Calculated properties

According to r2SCAN meta-GGA, MnVO3-II has a total magnetic moment per formula unit of 6.0 μB.

At the r2SCAN meta-GGA level, Ce5AgSn3 (P63/mcm) shows a total magnetic moment per formula unit of 7.04 μB.

According to r2SCAN meta-GGA, triclinic silver tantalate (P-1) has a total magnetic moment per formula unit of 0.00 μB.

At the HSE06+D3 level, Li2ZnGeTe4 (I-4) shows a total magnetic moment per formula unit of 0.00 μB.

According to r2SCAN meta-GGA, Sr2NiO4 (Pnma) has a total magnetic moment per formula unit of 0.00 μB.

At the PBEsol+SOC level, trigonal Ba3CaFeRuO9 (P3m1) (remark: another spin order may be lower) shows a total magnetic moment per formula unit of 5.30 μB.

According to r2SCAN meta-GGA, monoclinic V8Cr2Co (C2/m) has a total magnetic moment per formula unit of 0.00 μB.

At the r2SCAN meta-GGA level, AgPdAuO4 (P2/m) shows a total magnetic moment per formula unit of 0.00 μB.

At the DFT-LDA level, triclinic Sb3O7(OH) (P1) shows a total magnetic moment per formula unit of 0.00 μB.

At the r2SCAN meta-GGA level, LuScO3 (Pnma) shows a total magnetic moment per formula unit of 0.00 μB.

According to PBE0, orthorhombic aluminum arsenite (Pnma) has a total magnetic moment per formula unit of 0.00 μB.

At the r2SCAN+rVV10 level, tetragonal Rb2TeCl4 (P4/mmm) shows a total magnetic moment per formula unit of 0.00 μB.

According to PBEsol+SOC, AuCu3-type Pu3Ga (remark: not the ground state) has a total magnetic moment per formula unit of 14.10 μB.

According to r2SCAN+rVV10, GaSnTaS5 (P3m1) has a total magnetic moment per formula unit of 0.00 μB.

According to r2SCAN meta-GGA, triclinic Zn2CrAs2O9 (P1) (remark: another spin order may be lower) has a total magnetic moment per formula unit of 2.00 μB.

According to r2SCAN+rVV10, BaAg2O2 (I41/amd) has a total magnetic moment per formula unit of 0.00 μB.

At the r2SCAN+rVV10 level, tetragonal MgBeSe2 (P4/nmm) shows a total magnetic moment per formula unit of 0.00 μB.

According to r2SCAN meta-GGA, Ra2AgScO4 (P4/mmm) has a total magnetic moment per formula unit of 0.00 μB.

According to r2SCAN meta-GGA, Zr2NbC2 (C2/m) has a total magnetic moment per formula unit of 0.00 μB.

According to PBE0, monoclinic manganese(II) chloride (C2/m) has a total magnetic moment per formula unit of 0.00 μB.

According to HSE06 hybrid DFT, orthorhombic Fe6In2Sn3Pb (Imm2) (remark: not the ground state) has a total magnetic moment per formula unit of 16.51 μB.

According to SCAN, hexagonal Fe3GeS4O (P-6m2) (remark: another spin order may be lower) has a total magnetic moment per formula unit of 11.95 μB.

According to r2SCAN+U, triclinic PbCu6MnW8O32 (P1) has a total magnetic moment per formula unit of 0.00 μB.

At the r2SCAN meta-GGA level, TiMo3 (Pm-3n) shows a total magnetic moment per formula unit of 0.00 μB.